When tetragonal RbMnAs (space group P4/nmm) (at 300 K) is calculated with r2SCAN+rVV10, the 50% quantile of the κ_L-weighted phonon frequency distribution is 50 cm⁻¹ and the 90% quantile of the κ_L-weighted phonon frequency distribution is 104 cm⁻¹.

We ran r2SCAN with HSE06 band edges on lanthanum on the barium site in cubic Ba2GaNbO6 (space group Fm-3m) (remark: further charges may be stable) and found that its E_ZPL (hole capture, initial charge 0) is 4.09 eV, its relaxation energy for hole capture in charge state 0 is 0.85 eV, its mean energy of the phonons coupled to hole capture by a centre of charge 0 is 77 meV, its lower bound on the Huang–Rhys factor S for hole capture in charge state 0 is 11.0, its classical hole capture barrier (q = 0) is 3.10 eV and its emission peak energy for radiative hole capture in charge state 0 is 3.24 eV.